Compound	Space group	Method	Sommerfeld coefficient γ [mJ/(mol K²)]
cubic perovskite PbMoO3	Pm-3m	PBEsol+DMFT	8.160